Simulation summary

r²SCAN predicts that SrCuSi2 (Pnma, No. 62) has a states at the Fermi level per eV per atom of its element (Sr 4d) of 0.35, a states at the Fermi level per eV per atom of its element (Cu 3d) of 0.13 and a states at the Fermi level per eV per atom of its element (Si 3p) of 0.30.
r²SCAN gives Ga2Al2PAs3 (Fmm2, No. 42) (+1.5% (001) biaxial strain, out-of-plane dimension fixed) an energy relative to the unstrained cell of 5.358 meV/atom and a mean in-plane stress, positive in tension of 2.497 GPa.
DD-RSH-CAM predicts that Sb on the Ge site in GeSb4S7 (P2_1/m, No. 11) (remark: further charges may be stable) has a transition level above valence band (+1/-1) of 1.53 eV and a transition level below conduction band (+1/-1) of 0.08 eV.
r²SCAN+U, scaled to measurement gives diopside (CaMgSi2O6) (C2/c) an energy of Mn²⁺'s emission from r2SCAN+U of 1.80 eV.
r²SCAN with HSE06 band edges gives H vacancy in Li2(OH)I (Pnma) (in the growth that favours it most) a formation energy with Fermi level at valence band top (charge +1) of 0.73 eV, a formation energy with Fermi level at valence band top (charge 0) of 2.11 eV and a formation energy with Fermi level at valence band top (charge -1) of 4.43 eV.
r²SCAN predicts that Nb2Mn4Ga3C3 (C2/c, No. 15) has an electrons per atom (filled shells, Ga 4p) of 2.3, a band centre from the Fermi level (filled shells, Ga 4p) of -3.87 eV, an electrons per atom (filled shells, C 2p) of 3.3 and a band centre from the Fermi level (filled shells, C 2p) of -4.81 eV.
r²SCAN predicts that SrLa4ON4 (I4/m, No. 87) has an elastic constant (C11) of 194 GPa, an elastic constant (C12) of 75.2 GPa, an elastic constant (C13) of 78.5 GPa, an elastic constant (C33) of 204 GPa, an elastic constant (C44) of 68.3 GPa and an elastic constant (C66) of 68.3 GPa.
r²SCAN with spin–orbit coupling predicts that C6H4CuN5 (P-1) (remark: The holes are so heavy that they may hop rather than move in bands, which the calculation assumes) has a undoped conductivity over relaxation time (900 K) of 4.5e-05 ×10¹⁸ per Ω m s.